r²SCAN gives cubic Cr₄CuS₈Zn (No. 216) (600 K) a median free path ℓ of the phonons that carry heat of 75 nm, a median heat-carrier speed of 3.0 km/s and a median phonon lifetime (heat-carrying modes) of 23 ps.
r²SCAN predicts that orthorhombic zinc silicon nitride(010) surface (N termination above ZnSi, from the bulk band edges) has a surface electron affinity (EA) of 2.70 eV.
r²SCAN gives tetragonal CrFSe₂Si (No. 123) a R(450 nm) of 24 %, a R(550 nm) of 27 %, a R(633 nm) of 39 % and a R(650 nm) of 40 %.
r²SCAN gives trigonal AlBiO₆Sb (No. 163) a bare intraband plasma frequency ħω_p of 2.69 eV, a minimum Drude plasma frequency over polarization directions of 2.42 eV, a lowest plasmon energy of 1.44 eV, an interband absorption onset energy of 1.16 eV, a width of the transparent region above the plasmon frequency of 0.00 eV and a fraction of incident sunlight absorbed by an opaque specimen of 75 %.
HSE gives tetragonal Cl₆Cs₂CuI (No. 139) a calculated smallest direct gap of 0.80 eV, a calculated electronic band gap E_g with SOC included of 0.53 eV and a calculated smallest same-k valence-to-conduction gap with SOC of 0.59 eV.
r²SCAN shifted to the HSE06 gap + spin-orbit coupling predicts that rhombohedral BiBr₆Li₂Na (No. 146) has a threshold energy for direct absorption of 1 per micrometer of 3.14 eV, a calculated absorption onset energy minus bandgap of 0.02 eV, a threshold energy for direct absorption of 10 per micrometer of 3.25 eV, a direct absorption coefficient at 589 nm of 0.00 per μm and an ideal PCE at 0.5 μm absorber thickness (direct transitions only) of 3.2 %.
r²SCAN+rVV10 and r²SCAN predicts that tetragonal HgMgSe₄Zn₂ (No. 121) (remark: signs depend on the cell's orientation) has a piezoelectric stress coefficient e14 of 0.24 C/m² and a piezoelectric stress coefficient e36 of 0.13 C/m².
r²SCAN predicts that rhombohedral Ni₄Ti₃Zn(101̄1) surface (No. 166) (Ni termination above Ti, Ni, Ti, Ni and Ti) has a workfunction of 4.13 eV.
r²SCAN gives monoclinic As₂O₇Pd₂ (No. 15) an As-site V_zz of 10.8 ×10²¹ V/m², a (V_xx − V_yy)/V_zz at the As site of 0.90, an absolute value of eQV_zz/h at the arsenic nucleus of 81.0 MHz and a highest ν_NQR(As) of 45.7 MHz.
r²SCAN predicts that monoclinic Cu₂GdO₄ (No. 15) (300 K) has a phonon frequency at which cumulative κ_lat reaches 50% of the total of 62 cm^-1 and a phonon frequency at which cumulative κ_lat reaches 90% of the total of 145 cm^-1.
r²SCAN predicts that TaRhCu2 (I-4m2) has an interband ε_2 at 3 eV of 19 and an interband ε_2 at 5 eV of 11.
r²SCAN gives orthorhombic CuLuRbS₃ (No. 63) a PDOS(E_F) of lutetium 5d orbitals per eV per atom of Lu of 0.080, a PDOS(E_F) of lutetium 4f orbitals per eV per atom of Lu of 0.019, a PDOS(E_F) of copper 3d orbitals per eV per atom of Cu of 1.02 and a PDOS(E_F) of sulfur 3p orbitals per eV per atom of S of 0.69.